DFT results

Task: estimate the r²SCAN result for La2Pd3Zn6 [#189].
Answer: energy above the ground-state hull 65 meV/atom, cohesive energy of the solid 3.17 eV/atom, DOS(EF) 0.51 per eV per atom, bare electronic specific heat coefficient γ 13.3 mJ/(mol K²) and ρ 7.83 g/cm3

Task: estimate the r²SCAN result for tetragonal FeSi2.
Answer: energy above the ground-state hull 71 meV/atom, cohesive energy of the solid 4.88 eV/atom, DOS(EF) 0.30 per eV per atom, bare electronic specific heat coefficient γ 2.13 mJ/(mol K²) and ρ 5.06 g/cm3
As measured, it has a density of 4.74 g/cm³ (tetragonal, 298 K).

Task: estimate the r²SCAN result for Ca3In3Ga8 [Immm].
Answer: energy above the ground-state hull 42 meV/atom, cohesive energy of the solid 2.97 eV/atom, DOS(EF) 0.30 per eV per atom, bare electronic specific heat coefficient γ 9.9 mJ/(mol K²) and ρ 5.61 g/cm3

Q: What does r²SCAN give for LaMg3Rh [#11]?
A: The energy above the ground-state hull is 24 meV/atom, the cohesive energy of the solid is 3.27 eV/atom, the DOS(EF) is 0.45 per eV per atom, the bare electronic specific heat coefficient γ is 5.35 mJ/(mol K²) and the ρ is 4.48 g/cm3.